Simulation summary

At the SCAN level, Ba2SrIn3Sn3H3 in R3 (remark: doubtful: it includes the strain energy of another functional's geometry) shows an energy of mixing from BaInSnH and SrInSnH in the P3m1 structure of 0.290 meV/atom.